Computed values

Within DFT (PBEsol), coloradoite (mercury telluride) (remark: doubtful: two programs disagree under PBEsol) is found to have a mean lattice thermal conductivity at 300 K of 2.396 W/(m K) and a mean lattice thermal conductivity at 300 K with a single isotope of each element of 2.408 W/(m K). As measured, HgTe (F-43m) has a thermal conductivity of 2 W/(m K) (298 K, undoped).
tetragonal PTO [P4mm] (+2% (110) biaxial strain) was studied in DFT (PBEsol) (remark: doubtful), where its mean lattice thermal conductivity at 300 K equals 4.351 W/(m K) and its mean lattice thermal conductivity at 300 K with a single isotope of each element equals 4.359 W/(m K). When unstrained PbTiO3 (P4mm) is measured, the thermal conductivity is 2 W/(m K) (single crystal).
ordered Cd₀.₅Hg₀.₅Te [P4̄m2] was studied in r2SCAN meta-GGA, where its mean lattice thermal conductivity at 300 K equals 1.294 W/(m K), its lattice thermal conductivity across the c axis at 300 K equals 1.356 W/(m K) and its mean lattice thermal conductivity at 300 K with a single isotope of each element equals 1.298 W/(m K).
ordered Ga₀.₂Al₀.₈N [I4/m] (uniaxial strain ε = +0.5% along [001]) was studied in PET-OMAD-S (machine-learned potential), where its mean lattice thermal conductivity at 300 K equals 24.25 W/(m K), its lattice thermal conductivity across the c axis at 300 K equals 23.23 W/(m K), its lattice thermal conductivity along the c axis at 300 K equals 26.29 W/(m K) and its mean lattice thermal conductivity at 300 K with a single isotope of each element equals 24.41 W/(m K).
rock salt zinc oxide was studied in r2SCAN meta-GGA, where its mean lattice thermal conductivity at 300 K equals 11.82 W/(m K) and its mean lattice thermal conductivity at 300 K with a single isotope of each element equals 11.99 W/(m K). As measured, ZnO (wurtzite, P63mc) has a thermal conductivity of 0.54 W/(cm K) (300 K).
Al₃AsP₂ [I4̄m2] (+0.5% (110) biaxial strain) was studied in PET-OMat-S (machine-learned potential), where its mean lattice thermal conductivity at 300 K equals 43.01 W/(m K), its lattice thermal conductivity across the c axis at 300 K equals 48.92 W/(m K), its lattice thermal conductivity along the c axis at 300 K equals 31.18 W/(m K) and its mean lattice thermal conductivity at 300 K with a single isotope of each element equals 43.01 W/(m K).
Within r2SCAN meta-GGA, ordered MgSe₀.₅S₀.₅ [Pmc2₁] is found to have a mean lattice thermal conductivity at 300 K of 14.98 W/(m K) and a mean lattice thermal conductivity at 300 K with a single isotope of each element of 15.90 W/(m K).
Within PET-OMat-S (machine-learned potential), ordered Mg₀.₅Zn₀.₅O [P4̄m2] (+2% (001) biaxial strain) is found to have a mean lattice thermal conductivity at 300 K of 27.03 W/(m K), a lattice thermal conductivity across the c axis at 300 K of 30.87 W/(m K), a lattice thermal conductivity along the c axis at 300 K of 19.35 W/(m K) and a mean lattice thermal conductivity at 300 K with a single isotope of each element of 28.64 W/(m K).
wurtzite cadmium selenide (+0.5% (101̄0) biaxial strain) was studied in PET-OMat-S (machine-learned potential), where its mean lattice thermal conductivity at 300 K equals 8.273 W/(m K), its lattice thermal conductivity across the c axis at 300 K equals 8.159 W/(m K), its lattice thermal conductivity along the c axis at 300 K equals 8.499 W/(m K) and its mean lattice thermal conductivity at 300 K with a single isotope of each element equals 8.435 W/(m K). As measured, unstrained CdSe (hexagonal, point group 6mm, P63mc) has a thermal conductivity of 6.2 W/(m K) (single crystal, in the basal plane, 293 K) and a thermal conductivity of 6.9 W/(m K) (single crystal, along c, 293 K). As measured, unstrained CdSe (wurtzite, P63mc) has a thermal conductivity of 0.09 W/(cm K), or 9 W/(m K) (300 K).
wurtzite zinc selenide was studied in r2SCAN meta-GGA, where its mean lattice thermal conductivity at 300 K equals 17.43 W/(m K), its lattice thermal conductivity across the c axis at 300 K equals 17.03 W/(m K), its lattice thermal conductivity along the c axis at 300 K equals 18.23 W/(m K) and its mean lattice thermal conductivity at 300 K with a single isotope of each element equals 18.47 W/(m K). Experiment gives ZnSe (F-43m) a thermal conductivity of 18 W/(m K) (300 K, CVD material). Experiment gives ZnSe (sphalerite, F-43m) a thermal conductivity of 19 W/(m K).
spinel ZnGa2O4 [Fd-3m] was studied in PET-MAD-S 1.6 (machine-learned potential), where its mean lattice thermal conductivity at 300 K equals 21.15 W/(m K) and its mean lattice thermal conductivity at 300 K with a single isotope of each element equals 21.54 W/(m K). Experimentally, ZnGa2O4 (Fd-3m) has a thermal conductivity of 22.13 W/(m K) (spinel, single crystal, 298 K).
Within r2SCAN meta-GGA, ordered Mg₀.₂₅Hg₀.₃₇₅Zn₀.₃₇₅S [P3m1] (remark: doubtful) is found to have a mean lattice thermal conductivity at 300 K of 1.886 W/(m K), a lattice thermal conductivity along the c axis at 300 K of 0.600 W/(m K) and a mean lattice thermal conductivity at 300 K with a single isotope of each element of 1.931 W/(m K).